* CaPd2P (Cmcm, no. 63): DFT (r2SCAN) cell volume 281.6 Å³, number of atoms in the cell 16